Formula  Symmetry  System  Method  Remark  Result
Ni5Co3B8  No. 8  -  PBEsol  -  atomic volume 7.7 Å³/atom
IrTaP3O12  No. 1  -  r2SCAN  -  electron effective mass at 17° from [01−1] 10 m_0; electron effective mass at 15° from the normal to the bc plane 24 m_0; electron effective mass at 11° from [011] 48 m_0
α-stannous selenide  -  Sn_{Se} center  r2SCAN+rVV10 with HSE06 band edges  further charges may be stable  0–0 transition energy for electron capture starting from charge state +4 0.57 eV; E_rel (e⁻ capture at q = +4) 0.16 eV; average phonon energy for electron capture in charge state +4 12 meV; HR factor S, lower limit (e⁻ capture, charge state +4) 13.4; classical barrier for nonradiative electron capture in the +4 charge state 0.26 eV; E_em (radiative e⁻ capture, initial charge +4) 0.41 eV
NiMg7O8  No. 123  -  PBEsol+U  -  ε_s 10.5
MoCr3Rb2F12  No. 12  -  r2SCAN+U  -  mean atoms-in-molecules (AIM) charge on Rb 0.94 e; mean atoms-in-molecules (AIM) charge on Cr 1.78 e; mean atoms-in-molecules (AIM) charge on Mo 2.16 e; mean atoms-in-molecules (AIM) charge on F -0.78 e
PdC10N2H10Cl6  No. 2  -  r2SCAN+rVV10  -  ΔE_hull 200 meV atom⁻¹; cohesive energy per atom 4.48 eV atom⁻¹; ρ 2.05 g/cc
AgAlSe2  P-4m2  electrons  HSE06+SOC  -  absolute Seebeck coefficient S(T = 900 K) at doping level N = 1e+18 cm⁻³ -414 uV/K; absolute Seebeck coefficient S(T = 900 K) at doping level N = 1e+19 cm⁻³ -223 uV/K; absolute Seebeck coefficient S(T = 900 K) at doping level N = 1e+20 cm⁻³ -80 uV/K
Sc5Zr3N8  R-3m  element: N  r2SCAN, harmonic  -  one-dimensional root-mean-square displacement of nitrogen at 298 K from r2SCAN 0.06 Å
zinc carbodiimide  No. 122  (110) face  r2SCAN+rVV10  -  E_vac − E_CBM (semilocal DFT) 3.10 eV; surface semilocal IP 6.90 eV
TlCuHfSe3  Cmcm  temperature: 600, bands: hse06, carriers: electrons, doping: 19  strained cells' levels (r2SCAN, without spin-orbit coupling)  -  deformation potential Ξ of the conduction band 1.2 eV
MgRuPtGa  F-43m  -  r2SCAN  -  occupation n_4d per Ru atom 7.8; DOS-weighted average of E − E_F over occupied Ru 4d states -1.71 eV; occupation n_5d per Pt atom 9.1; DOS-weighted average of E − E_F over occupied Pt 5d states -3.68 eV; occupation n_4s per Ga atom 1.2; DOS-weighted average of E − E_F over occupied Ga 4s states -7.34 eV
PdNi3Ca2P4  No. 115  -  r2SCAN  -  real part of the dielectric constant at a wavelength of 633 nm -6.6; imaginary part of the dielectric constant at a wavelength of 633 nm 13
rutile germanium(IV) oxide  No. 136  shear strain of +3% between the [001] and [110] directions  SevenNet-l3i5+D3(BJ) (machine-learned potential)  -  lowest optical phonon frequency at Γ (imaginary shown as negative) 146.3 cm⁻¹
In2Tl2AuPt3BaK  No. 6  (11-2) face  PBEsol  -  surface energy σ 0.65 J/m²
FeSeO4Cl  No. 129  -  r2SCAN+U shifted to the HSE06 gap  -  direct absorption onset at α = 1 μm⁻¹ 3.55 eV; calculated optical absorption onset relative to E_g 0.14 eV; direct absorption onset at α = 10 μm⁻¹ 3.73 eV; direct optical absorption coefficient α at λ = 589 nm 0.00 per μm; ideal solar conversion efficiency of a 0.5 micron thick PV cell without phonon-assisted absorption 1.1 %
Co5CuTi6  Cmmm  -  SevenNet-0 (machine-learned potential)  without LO-TO splitting  ω_max(Γ) 232 cm⁻¹
AlHgSeBr  No. 8  -  PBEsol  -  atomic volume 30.6 Å³/atom
CoBaSi  No. 129  -  r2SCAN+rVV10  -  shortest Co–Si distance 2.24 Å; shortest Ba–Si distance 3.30 Å
ordered zincblende In0.5Ga0.5As  -  Br_{i} migration, singly negative  RPA+ on HSE06's orbitals  The program warned of gap_may_close; not checked against measurements  activation energy for migration in the (0 0 1) plane 1.00 eV
TlCs3O2  No. 59  -  HSE06  -  calculated E_gap 1.58 eV
ZnHf2N  No. 194  -  HSE12s  -  D(E) averaged from about 0.2 eV below to about 0.2 eV above E_F 0.293 states/eV per atom
ZnCaAs  No. 12  -  r2SCAN  -  ΔE_hull 80 meV atom⁻¹; cohesive energy per atom 3.04 eV atom⁻¹; ρ 4.41 g/cc
SnZrNi2O6  No. 146  -  r2SCAN+U  -  phonon free energy at 50 K 66 meV atom⁻¹; phonon free energy at 100 K 65 meV atom⁻¹; phonon free energy at 200 K 57 meV atom⁻¹; phonon free energy at 298 K 42 meV atom⁻¹; phonon free energy at 600 K -41 meV atom⁻¹; phonon free energy at 1000 K -206 meV atom⁻¹
Ir4LaGe2  No. 136  -  r2SCAN  -  La 5d PDOS at E_F (states/eV/La atom) 0.17; La 4f PDOS at E_F (states/eV/La atom) 0.046; Ir 5d PDOS at E_F (states/eV/Ir atom) 0.53; Ge 4s PDOS at E_F (states/eV/Ge atom) 0.025; Ge 4p PDOS at E_F (states/eV/Ge atom) 0.15
Cu3BN  No. 164  -  r2SCAN  -  formation energy -0.50 eV atom⁻¹
C10H8N2O3S  No. 2  -  r2SCAN+rVV10  -  shortest H–N distance 1.04 Å; shortest C–H distance 1.08 Å; shortest C–N distance 1.33 Å; C–C nearest-neighbor distance 1.38 Å; shortest O–S distance 1.45 Å
Ni2GdO4  No. 227  -  r2SCAN  -  μ_Gd 6.81 μ_B; μ_Ni 1.33 μ_B
RuCaO4  No. 141  Na_{Ca} center, sublattice concentration 1/6  MACE-MPA-0 (machine-learned potential)  -  substitution energy 3.21 eV
PdSeS  No. 156  -  r2SCAN+rVV10  -  formation energy -0.28 eV atom⁻¹
YNaGeO4  No. 62  -  r2SCAN  -  mean Na on-site force constant 61 N/m; mean Y on-site force constant 238 N/m; mean Ge on-site force constant 592 N/m; mean O on-site force constant 227 N/m
Ga4Ni4Ca3  No. 217  -  r2SCAN  -  elastic constant C11 144 GPa; elastic constant C12 58.6 GPa; elastic constant C44 39.1 GPa
gadolinium fluoride sulfate  No. 62  -  r2SCAN  -  ⟨V_Bader⟩(Gd) 14.0 Å³; ⟨V_Bader⟩(S) 3.4 Å³; ⟨V_Bader⟩(O) 15.5 Å³; ⟨V_Bader⟩(F) 15.8 Å³